Calculated properties

Ru3Ag electrode on a-ZrO2 by r2SCAN with HSE06 band edges (remark: a learned potential made the glass; doubtful) → p-type Schottky barrier 3.718 eV
CrNb4S8 [No. 194] by r2SCAN → net magnetic moment μ 0.00 μB/atom
P21/m HfTe3(001) on F-43m AlAs(110) by r2SCAN+rVV10 with HSE06 band edges (remark: this method failed a lab check: a barrier's change between two metals on one substrate) → n-type Schottky barrier 1.73 eV, p-type Schottky barrier 0.253 eV
K2Ga2As2O7 [No. 44] by r2SCAN → calculated band gap 3.91 eV